Ga2MnO8W (space group No. 65) (T = 300 K) was studied in r²SCAN+U, where its cubic-to-harmonic force ratio in percent at classical thermal displacements equals 13, its percentage of the inverse lifetime of heat-carrying phonons due to four-phonon collisions equals 19 and its percentage of lattice thermal conductivity from wave-like tunnelling equals 7.
Within r²SCAN, Ca2O4Pd (space group No. 55) (T = 300 K) is found to have a cubic-to-harmonic force ratio in percent at classical thermal displacements of 15, a percentage of the inverse lifetime of heat-carrying phonons due to four-phonon collisions of 6 and a percentage of lattice thermal conductivity from wave-like tunnelling of 2.
BiMg3Sb (space group No. 11) (T = 300 K) was studied in r²SCAN+rVV10, where its cubic-to-harmonic force ratio in percent at classical thermal displacements equals 22, its percentage of the inverse lifetime of heat-carrying phonons due to four-phonon collisions equals 10 and its percentage of lattice thermal conductivity from wave-like tunnelling equals 5.
Within r²SCAN, Ga2O4Zn (space group No. 74) (T = 600 K) is found to have a cubic-to-harmonic force ratio in percent at classical thermal displacements of 23, a percentage of the inverse lifetime of heat-carrying phonons due to four-phonon collisions of 12 and a percentage of lattice thermal conductivity from wave-like tunnelling of 8.
Within r²SCAN, Li2O7P2Pd (space group No. 74) (T = 600 K) is found to have a cubic-to-harmonic force ratio in percent at classical thermal displacements of 20, a percentage of the inverse lifetime of heat-carrying phonons due to four-phonon collisions of 23 and a percentage of lattice thermal conductivity from wave-like tunnelling of 22.
AuF2 (space group No. 64) (T = 300 K) was studied in r²SCAN+rVV10, where its cubic-to-harmonic force ratio in percent at classical thermal displacements equals 24, its percentage of the inverse lifetime of heat-carrying phonons due to four-phonon collisions equals 13 and its percentage of lattice thermal conductivity from wave-like tunnelling equals 6.
Within r²SCAN, CeMo6S8 (space group R-3) (at 600 K) is found to have a cubic-to-harmonic force ratio in percent at classical thermal displacements of 20, a percentage of the inverse lifetime of heat-carrying phonons due to four-phonon collisions of 15 and a percentage of lattice thermal conductivity from wave-like tunnelling of 10.
Al3CrS6 (space group R3) (at 300 K) was studied in r²SCAN, where its cubic-to-harmonic force ratio in percent at classical thermal displacements equals 15, its percentage of the inverse lifetime of heat-carrying phonons due to four-phonon collisions equals 3 and its percentage of lattice thermal conductivity from wave-like tunnelling equals 5.
B20 FeGe (space group No. 198) (T = 300 K) was studied in r²SCAN, where its cubic-to-harmonic force ratio in percent at classical thermal displacements equals 19, its percentage of the inverse lifetime of heat-carrying phonons due to four-phonon collisions equals 5 and its percentage of lattice thermal conductivity from wave-like tunnelling equals 4.
Within r²SCAN, Cl18K2Nb6Sr (space group No. 148) (T = 300 K) is found to have a cubic-to-harmonic force ratio in percent at classical thermal displacements of 16, a percentage of the inverse lifetime of heat-carrying phonons due to four-phonon collisions of 15 and a percentage of lattice thermal conductivity from wave-like tunnelling of 21.
C3N6Y2 (space group No. 12) (T = 300 K) was studied in r²SCAN, where its cubic-to-harmonic force ratio in percent at classical thermal displacements equals 14, its percentage of the inverse lifetime of heat-carrying phonons due to four-phonon collisions equals 11 and its percentage of lattice thermal conductivity from wave-like tunnelling equals 3.
O3SnTa (space group No. 5) (T = 600 K) was studied in r²SCAN, where its cubic-to-harmonic force ratio in percent at classical thermal displacements equals 21, its percentage of the inverse lifetime of heat-carrying phonons due to four-phonon collisions equals 21 and its percentage of lattice thermal conductivity from wave-like tunnelling equals 22.
Ca3IrN3 (space group No. 63) (T = 600 K) was studied in r²SCAN, where its cubic-to-harmonic force ratio in percent at classical thermal displacements equals 25, its percentage of the inverse lifetime of heat-carrying phonons due to four-phonon collisions equals 10 and its percentage of lattice thermal conductivity from wave-like tunnelling equals 10.
Within r²SCAN, Hf2La2O5S2 (space group No. 139) (T = 600 K) is found to have a cubic-to-harmonic force ratio in percent at classical thermal displacements of 21, a percentage of the inverse lifetime of heat-carrying phonons due to four-phonon collisions of 10 and a percentage of lattice thermal conductivity from wave-like tunnelling of 7.
Within r²SCAN, Ba2B2O5 (space group P-1) (at 300 K) is found to have a cubic-to-harmonic force ratio in percent at classical thermal displacements of 14, a percentage of the inverse lifetime of heat-carrying phonons due to four-phonon collisions of 21 and a percentage of lattice thermal conductivity from wave-like tunnelling of 22.
Within r²SCAN, As4Be2GeSi (space group No. 82) (T = 600 K) is found to have a cubic-to-harmonic force ratio in percent at classical thermal displacements of 21, a percentage of the inverse lifetime of heat-carrying phonons due to four-phonon collisions of 13 and a percentage of lattice thermal conductivity from wave-like tunnelling of 0.00.
Ba6S2Se3Te (space group No. 12) (T = 600 K) was studied in r²SCAN+rVV10, where its cubic-to-harmonic force ratio in percent at classical thermal displacements equals 27, its percentage of the inverse lifetime of heat-carrying phonons due to four-phonon collisions equals 14 and its percentage of lattice thermal conductivity from wave-like tunnelling equals 14.
CdCu2GeSe2Te2 (space group No. 5) (T = 300 K) was studied in r²SCAN+rVV10, where its cubic-to-harmonic force ratio in percent at classical thermal displacements equals 22, its percentage of the inverse lifetime of heat-carrying phonons due to four-phonon collisions equals 16 and its percentage of lattice thermal conductivity from wave-like tunnelling equals 2.
Within r²SCAN, Ca6Sn2NF (space group Fm-3m) (at 600 K) is found to have a cubic-to-harmonic force ratio in percent at classical thermal displacements of 22, a percentage of the inverse lifetime of heat-carrying phonons due to four-phonon collisions of 23 and a percentage of lattice thermal conductivity from wave-like tunnelling of 18.
Within r²SCAN+U, Mn2NbO7P (space group No. 8) (T = 300 K) is found to have a cubic-to-harmonic force ratio in percent at classical thermal displacements of 14, a percentage of the inverse lifetime of heat-carrying phonons due to four-phonon collisions of 14 and a percentage of lattice thermal conductivity from wave-like tunnelling of 15.
F6MgMnV (space group No. 102) (T = 300 K) was studied in r²SCAN+U, where its cubic-to-harmonic force ratio in percent at classical thermal displacements equals 21, its percentage of the inverse lifetime of heat-carrying phonons due to four-phonon collisions equals 10 and its percentage of lattice thermal conductivity from wave-like tunnelling equals 8.
ZrGeTeSe3 (space group Cmc21) (at 600 K) was studied in r²SCAN+rVV10, where its cubic-to-harmonic force ratio in percent at classical thermal displacements equals 24, its percentage of the inverse lifetime of heat-carrying phonons due to four-phonon collisions equals 8 and its percentage of lattice thermal conductivity from wave-like tunnelling equals 4.
Ga4Mn (space group No. 229) (T = 600 K) was studied in r²SCAN, where its cubic-to-harmonic force ratio in percent at classical thermal displacements equals 21, its percentage of the inverse lifetime of heat-carrying phonons due to four-phonon collisions equals 20 and its percentage of lattice thermal conductivity from wave-like tunnelling equals 5.
Within r²SCAN+rVV10, AlSe (space group No. 186) (T = 300 K) is found to have a cubic-to-harmonic force ratio in percent at classical thermal displacements of 17, a percentage of the inverse lifetime of heat-carrying phonons due to four-phonon collisions of 13 and a percentage of lattice thermal conductivity from wave-like tunnelling of 0.00.
Within r²SCAN, As4Si3 (space group No. 215) (T = 300 K) is found to have a cubic-to-harmonic force ratio in percent at classical thermal displacements of 16, a percentage of the inverse lifetime of heat-carrying phonons due to four-phonon collisions of 5 and a percentage of lattice thermal conductivity from wave-like tunnelling of 1.
MnO3Sc (space group No. 185) (T = 600 K) was studied in r²SCAN+U, where its cubic-to-harmonic force ratio in percent at classical thermal displacements equals 22, its percentage of the inverse lifetime of heat-carrying phonons due to four-phonon collisions equals 7 and its percentage of lattice thermal conductivity from wave-like tunnelling equals 22.
Li2N2Zr (space group No. 164) (T = 300 K) was studied in r²SCAN, where its cubic-to-harmonic force ratio in percent at classical thermal displacements equals 13, its percentage of the inverse lifetime of heat-carrying phonons due to four-phonon collisions equals 7 and its percentage of lattice thermal conductivity from wave-like tunnelling equals 3.
P4Si2Sr3 (space group No. 15) (T = 600 K) was studied in r²SCAN+rVV10, where its cubic-to-harmonic force ratio in percent at classical thermal displacements equals 26, its percentage of the inverse lifetime of heat-carrying phonons due to four-phonon collisions equals 13 and its percentage of lattice thermal conductivity from wave-like tunnelling equals 12.
Within r²SCAN, RhSSb (space group No. 198) (T = 600 K) is found to have a cubic-to-harmonic force ratio in percent at classical thermal displacements of 18, a percentage of the inverse lifetime of heat-carrying phonons due to four-phonon collisions of 5 and a percentage of lattice thermal conductivity from wave-like tunnelling of 1.
Within r²SCAN, Ni3PtSi4 (space group No. 11) (T = 300 K) is found to have a cubic-to-harmonic force ratio in percent at classical thermal displacements of 18, a percentage of the inverse lifetime of heat-carrying phonons due to four-phonon collisions of 3 and a percentage of lattice thermal conductivity from wave-like tunnelling of 3.
Within r²SCAN+rVV10, Cs3Sr2PaS6 (space group C2/m) (at 300 K) is found to have a cubic-to-harmonic force ratio in percent at classical thermal displacements of 21, a percentage of the inverse lifetime of heat-carrying phonons due to four-phonon collisions of 12 and a percentage of lattice thermal conductivity from wave-like tunnelling of 5.
tetragonal O2Zr (T = 300 K) was studied in r²SCAN, where its cubic-to-harmonic force ratio in percent at classical thermal displacements equals 12, its percentage of the inverse lifetime of heat-carrying phonons due to four-phonon collisions equals 12 and its percentage of lattice thermal conductivity from wave-like tunnelling equals 9.